First-principles data

orthorhombic Ir2Zr3Si3 [No. 63] | DFT (r2SCAN) | partial DOS of Zr 4d states at E_F per eV and Zr atom: 0.94 | partial DOS of Ir 5d states at E_F per eV and Ir atom: 0.54 | partial DOS of Si 3p states at E_F per eV and Si atom: 0.17
Ba2Cu2NbF12 [P-1] | r2SCAN+U | compression modulus: 50 GPa
hexagonal TiBeLa3S7 [No. 173] | DFT (r2SCAN) | calculated minimum direct band gap: 0.33 eV
InAlTe3 [C2/m] | r2SCAN+D3(BJ) | V/N: 33.5 Å3/atom
In2GeSe4 [C2/m] | r2SCAN+rVV10 | formation energy: -0.50 eV per atom
rhombohedral NaBO2 (sodium metaborate) [No. 167] | DFT (r2SCAN) | E_g (r2SCAN, no SOC): 4.91 eV
orthorhombic AlTa3C [No. 63], (010) slab, top layer Al, then 2 Ta | DFT (r2SCAN) | outward relaxation of surface Al atoms relative to the slab center: 0.03 Å
Cu4BP [P4/mmm] | DFT-PBEsol | density of electronic states g(E) within roughly 0.2 eV on either side of the Fermi level: 0.404 states/eV per atom | modulus of rigidity (Hill average): 63.53 GPa | E_Hill: 168.2 GPa | second-order elastic constant C11: 232.9 GPa | second-order elastic constant C12: 118.9 GPa | second-order elastic constant C13: 125.5 GPa